| Formula | Space group | Functional | Result |
|---|---|---|---|
| GaIn2Ba2 | C2/m, No. 12 | r2SCAN | unscreened free-electron (Drude) plasma energy 2.17 eV; smallest principal value of unscreened ħω_p 1.19 eV; lowest plasmon energy 9.59 eV; αs (opaque sample) 52 %; visible light transmittance of a 10 nm film 35 %; energy width ΔE of the hyperbolic window 0.00 eV |
| Au4Mg4Ba | P4_2/nmc, No. 137 | r2SCAN | unscreened free-electron (Drude) plasma energy 4.38 eV; lowest plasmon energy 8.05 eV; plasmonic figure of merit −ε′/ε″ at 633 nm 1.1; αs (opaque sample) 28 %; visible light transmittance of a 10 nm film 34 %; energy width ΔE of the hyperbolic window 0.00 eV |
| zinc monoantimonide (ZnSb) | Imm2, No. 44 | r2SCAN+rVV10 | unscreened free-electron (Drude) plasma energy 5.30 eV; smallest principal value of unscreened ħω_p 1.91 eV; lowest plasmon energy 13.52 eV; αs (opaque sample) 50 %; energy width ΔE of the hyperbolic window 1.54 eV |
| Ag5Pd6Sb | Immm, No. 71 | r2SCAN | unscreened free-electron (Drude) plasma energy 5.02 eV; smallest principal value of unscreened ħω_p 4.60 eV; plasmonic figure of merit −ε′/ε″ at 633 nm 0.55; αs (opaque sample) 35 %; visible light transmittance of a 10 nm film 31 %; energy width ΔE of the hyperbolic window 0.00 eV |